DFT results

We ran DFT (PBEsol) on Ru2Ni2GeSi3 [Pm] and found that its unit cell volume (8 atoms) is 103.6 Å³.
When Ti2Sc2CSb2 [No. 139] is calculated with r2SCAN meta-GGA, the unit cell volume is 262.5 Å³ and the number of atoms in the cell is 14.
When Al2NiCo [No. 4] is calculated with PET-OMat-S (machine-learned potential), the unit cell volume (8 atoms) is 97.52 Å³ and the volume per atom is 12.19 Å³.
We ran r2SCAN+U+rVV10 on MnSbF8 [No. 2] and found that its unit cell volume (Z = 2) is 279.8 Å³ and its volume per atom is 13.99 Å³.
When Zn4Cd6Se2Te5S3 [No. 6] is calculated with DFT (PBEsol), the unit cell volume is 550.1 Å³ and the number of atoms in the cell is 20.
We ran DFT (PBEsol) on ordered Al0.5In0.5N [No. 12] and found that its unit cell volume is 168.7 Å³ and its number of atoms in the cell is 16.
When ZnNi [No. 65] is calculated with r2SCAN meta-GGA, the unit cell volume is 232.0 Å³, the number of formula units Z is 10 and the volume per atom is 11.60 Å³.
When MnNa3O4 [No. 121] is calculated with SevenNet-0+D3(BJ) (machine-learned potential), the unit cell volume (Z = 2) is 212.2 Å³.